DFT results

* Rh4CuGa3 (R-3m, #166): DFT (r2SCAN) unscreened Drude plasma energy 5.06 eV, lowest of the three principal unscreened plasma energies 4.66 eV, position of the lowest plasmon resonance 19.98 eV, absorptance averaged over the solar spectrum in the opaque limit 44 %, VLT (10 nm film) 26 %, energy width ΔE of the hyperbolic window 0.00 eV
* TmFe2Ge2 (I4/mmm): DFT (r2SCAN) unscreened Drude plasma energy 3.95 eV, lowest of the three principal unscreened plasma energies 3.73 eV, position of the lowest plasmon resonance 16.76 eV, plasmonic figure of merit −ε′/ε″ at 633 nm 0.05, absorptance averaged over the solar spectrum in the opaque limit 48 %, VLT (10 nm film) 32 %
* EuRu2GeAs (I4mm, #107): DFT (r2SCAN) unscreened Drude plasma energy 3.53 eV, lowest of the three principal unscreened plasma energies 3.11 eV, position of the lowest plasmon resonance 13.94 eV, absorptance averaged over the solar spectrum in the opaque limit 52 %, VLT (10 nm film) 31 %, energy width ΔE of the hyperbolic window 0.00 eV
* TiTaB4 (P6/mmm, #191): DFT (r2SCAN) unscreened Drude plasma energy 7.10 eV, position of the lowest plasmon resonance 23.56 eV, plasmonic figure of merit −ε′/ε″ at 633 nm 0.36, absorptance averaged over the solar spectrum in the opaque limit 36 %, VLT (10 nm film) 30 %, energy width ΔE of the hyperbolic window 0.00 eV